DFT results

- rhombohedral Ag1 Mn6 O12 V1 (R-3): PBE+U (remark: another spin order may be lower) total spin moment 24.0 μB per formula unit
- Ge3MoN3 (P-6m2): r²SCAN net magnetic moment 0.00 μB/formula unit
- trigonal Ba3 Cu2 Ga1 (P3m1): r²SCAN magnetic moment per formula unit 0.01 μB
- Cr2NiCu (P4/mmm): SCAN+rVV10 net moment per formula unit 0.00 μB
- hexagonal K1 Ni1 O3 (P6_3/mmc): r²SCAN+U (remark: the magnetic order is undecided) total magnetic moment 1.0 μB/formula unit
- cubic La1 Sr1 Tl1 Zn1 (F-43m): r²SCAN net magnetic moment per formula unit 0.00 μB
- tetragonal Co1 Ni1 O5 Sr2 (P4/mmm): PBEsol (remark: another spin order may be lower) magnetic moment 4.24 μB/formula unit
- trigonal Ba1 Ca1 K2 Nb2 O8 (P-3m1): r²SCAN total spin moment 0.00 μB/formula unit
- monoclinic Ge2 Ir4 P10 Yb1 (C2/m): r²SCAN magnetic moment 0.00 μB/formula unit
- elpasolite-type K2NaGaF6 (Fm-3m): r²SCAN magnetic moment 0.00 μB per formula unit
- Ca2Pt7HgP3 (I-4m2): r²SCAN net moment 0.00 μB/formula unit
- rhombohedral B2 Fe1 O6 Sn1 (R-3): HSE06 (remark: the magnetic order is undecided) magnetic moment per formula unit 0.00 μB